As₆C₆Mn₂Ru (space group #162) by HISS => unit cell volume 339.5 Å³, number of formula units Z 1
ScNi2B2C (space group I4/mmm) by r2SCAN meta-GGA => unit cell volume 120.0 Å³, number of atoms in the cell 12, volume per atom 9.998 Å³
ordered TaGa₀.₇₅Al₀.₂₅ (space group #25) by r2SCAN meta-GGA => volume of the unit cell 129.9 Å³, number of atoms in the cell 8, volume per atom 16.24 Å³
BiCoO3 (space group R3) by r2SCAN meta-GGA => unit cell volume (hexagonal axes, Z = 6) 347.7 Å³